First-principles data

When electrons in the conduction band of KHgAs [P63/mmc, hexagonal] is calculated with r2SCAN with spin–orbit coupling (remark: The undoped crystal's own electrons and holes change the coefficient by 10 μV/K or more up to 10¹⁹ per cm³ at 300 K, up to 10¹⁹ at 600 K and up to 10²⁰ at 900 K, and the second set's often at heavier doping and lower temperature too. Those values hang on the gap, and on giving electrons and holes the same relaxation time. r2SCAN usually makes a gap too narrow), the (PF/τ)_max (300 K) is 5.4 ×10¹⁰ W/(m K² s), the (PF/τ)_max (600 K) is 15 ×10¹⁰ W/(m K² s) and the (PF/τ)_max (900 K) is 20 ×10¹⁰ W/(m K² s).